BeMg2Se2Te [P3m1] | PBEsol | mean atomic volume 25 A^3/atom
MgFe2O4 [No. 12] | r2SCAN+U | computed energy gap 2.5 eV
MoPd4 [No. 166], +1.5% biaxial strain in the (0001) plane | PBEsol | mean atomic volume 15 A^3/atom
La3Pt3Ga8 [C2/m] | r2SCAN | imaginary part of the interband dielectric function at 3 eV 14 | imaginary part of the interband dielectric function at 5 eV 9.1
NbVMo2 [No. 51] | r2SCAN | unscreened plasma energy of the conduction electrons 7.24 eV | minimum unscreened plasma energy over polarizations 6.18 eV | lowest plasmon energy 11.19 eV | −ε′/ε″ (633 nm) 0.09 | α_s (opaque sample) 32 % | light transmittance τ_v of a 10 nm layer 16 %
KRbLaYTe4 [No. 10], +1.6% biaxial strain in the (001) plane, other dimensions held | LDA | computed minimum direct band gap 1.463 eV
Sc3In2GaN6 [No. 156], +3.38% shear strain between [1-100] and [0001] | HSE06 | computed energy gap 2.3 eV
MnFe6Al5 [No. 65], -1% biaxial strain in the (001) plane | PBEsol+DMFT | maximum dynamically screened moment of a d shell in the paramagnetic state 2.257 μB | maximum instantaneous local moment of a d shell 2.752 μB | quasiparticle mass renormalization 2.530
Sr2PdGe [No. 38] | PBEsol | formation energy per atom -0.6 eV atom⁻¹
ordered AlSb0.125As0.875 [No. 216], O incorporated on the Sb sublattice (O_Sb) | HSE06 | donor level (+/0) above E_v 1.19 eV | donor level (+/0) below E_c 0.50 eV | acceptor level (0/-) below E_c 0.37 eV
Mn5Si3O12 garnet | BLYP | computed lowest direct bandgap 0.78 eV
cubic Ni3Ge(111) deposited on rhombohedral Bi2Se3(0001) | r2SCAN+rVV10 with HSE06 band edges (remark: this method failed a lab check: a barrier's change between two metals on one substrate) | p-SBH 1.07 eV